Simulation summary

Crystal; Space group; System; Method; Share of the heat-carrying phonons' scattering that is by four-phonon collisions at 300 K by the Boltzmann equation in r2SCAN [%]; Free path beyond which half of the heat is carried at 300 K by the Boltzmann equation in r2SCAN [nm]
KZnCrO4F; Pna21; temperature: 300; r2SCAN; 20.2; 9.8